DFT-HSE06 predicts that A15 Mo3Ge (Pm-3n) has a unit cell volume of 118.5 Å³ and a number of atoms in the cell of 8.

LAK gives Mg4PbSi (P4/mmm) a unit cell volume of 145.0 Å³, a number of atoms in the cell of 6 and a volume per atom of 24.17 Å³.

DFT-r2SCAN gives TaRh3 (R-3m) a unit cell volume (hexagonal axes, Z = 9) of 519.4 Å³.

LAK gives ZrSb2 (I4/mcm) a unit cell volume (Z = 4) of 306.7 Å³.

HSEsol predicts that Mg2SeS (I-42d) has a unit cell volume of 385.1 Å³ and a number of formula units Z of 4.

DFT-r2SCAN predicts that CoRu2B2 (P4/mbm) has a unit cell volume of 96.30 Å³, a number of atoms in the cell of 10 and a volume per atom of 9.630 Å³.

DFT-r2SCAN predicts that CaO2 (C2/c) has a unit cell volume of 147.7 Å³ and a number of formula units Z of 4.

DFT-r2SCAN gives PaB12 (Fm-3m) a unit cell volume of 421.2 Å³ and a number of formula units Z of 4.

HSE06+D3 gives AgIn3Sb2Te2 (P-4m2) a unit cell volume of 263.0 Å³, a number of atoms in the cell of 8 and a volume per atom of 32.88 Å³.

DFT-PBEsol predicts that HfCu (P-6m2) has a unit cell volume (2 atoms) of 34.02 Å³.

DFT-r2SCAN gives Sc2Zn5In (Amm2) a unit cell volume of 275.6 Å³, a number of atoms in the cell of 16 and a volume per atom of 17.23 Å³.

MACE-MPA-0 (machine-learned potential) predicts that ZrSi5N8 (R-3m) has a unit cell volume (hexagonal axes, 42 atoms) of 395.8 Å³ and a volume per atom of 9.424 Å³.